Calculated properties

Cs2UO2(NO3)4(111) surface in P21/c, no. 14 / r2SCAN+rVV10 / surface ionization potential: 6.88 eV
BaCdNiF6 (barium cadmium nickel fluoride) in P-31c, no. 163 / DFT-HSE06 / calculated smallest valence-to-conduction band separation at the same k-point: 5.61 eV
C13SbN2H11Br2 in Cm / r2SCAN+rVV10 / energy above hull (E_hull): 202 meV atom⁻¹ / atomization energy per atom: 4.95 eV/atom / ρ: 2.28 g cm⁻³ / formation energy per atom including spin-orbit coupling: -0.078 eV/atom
MnRh6SiAs3 in P-6m2, no. 187 / DFT-r2SCAN / Mn 3d PDOS per atom integrated over occupied states: 5.4 / mean energy of the filled manganese 3d states measured from the Fermi level: -3.92 eV / Rh 4d PDOS per atom integrated over occupied states: 8.3 / mean energy of the filled rhodium 4d states measured from the Fermi level: -2.99 eV / Si 3p PDOS per atom integrated over occupied states: 2.7 / mean energy of the filled silicon 3p states measured from the Fermi level: -4.76 eV
Ru6ZnP4 in P-6m2 / DFT-r2SCAN / average imaginary part of the interband relative permittivity (800–2500 nm): 37
La2Rh4P3 (lanthanum rhodium phosphide) in I-4m2, no. 119 / DFT-r2SCAN / mean Bader effective charge QB of La: 1.62 e / mean Bader effective charge QB of Rh: -0.40 e / mean Bader effective charge QB of P: -0.55 e
Ba4SnSb4 (barium tin antimonide) in P42/nmc, no. 137 / DFT-HSE06 / calculated energy band gap: 0.39 eV
In3B3N4Sb2 in Amm2, no. 38 / r2SCAN+D3(BJ) / mean atomic volume: 18.5 Å3/atom
Ca-Cu-Al compound CaCuAl in P-62m, no. 189 / DFT-r2SCAN / Im ε_inter at ħω = 3 eV: 8.8 / Im ε_inter at ħω = 5 eV: 3.8
AgVO(AsO4) in C2/c / r2SCAN+U / Néel temperature: 14 K / T_ord (mean field): 36 K / paramagnetic Curie temperature θp: 30 K / magnon bandwidth: 33 meV / maximum spin wave speed c_max: 3.3 km/s / minimum magnon velocity v_min: 0.77 km/s
CaAc2VO6 (calcium actinium vanadium oxide) in P21/c, no. 14 / r2SCAN+U / energy above hull (E_hull): 3 meV atom⁻¹ / ρ: 7.63 g cm⁻³ / formation energy per atom including spin-orbit coupling: -3.356 eV/atom
PtGa2I4Br4 in C2/m / r2SCAN+rVV10 / energy above hull (E_hull): 14 meV atom⁻¹ / atomization energy per atom: 2.79 eV/atom / ρ: 5.05 g cm⁻³ / formation energy per atom including spin-orbit coupling: -0.593 eV/atom
LiAuS (lithium gold sulfide) in Fddd, no. 70 / DFT-r2SCAN / band gap pressure coefficient: -115 meV/GPa / calculated change in band gap per unit volumetric strain: 4.91 eV / calculated change in the smallest direct energy gap per unit volumetric strain: 4.91 eV / bulk modulus (K): 42.9 GPa
single-layer GeSe/RuO2(110) interface / r2SCAN+rVV10 (remark: the sheet didn't stay whole) / unrelaxed interfacial cleavage energy: 1.99 J m-2 / interfacial spacing: 1.72 Å / work function Φ of the contact: 5.50 eV / vacuum-level shift ΔE_vac upon sheet adsorption: -1.01 eV
double perovskite Sr2AlNbO6 / DFT-r2SCAN / mean atomic volume: 11.8 Å3/atom
Li2CaPbF8 in I-4 / DFT-HSE06 / calculated smallest valence-to-conduction band separation at the same k-point: 5.30 eV / calculated energy gap including spin-orbit interaction: 5.19 eV / calculated smallest same-k valence-to-conduction gap with SOC: 5.32 eV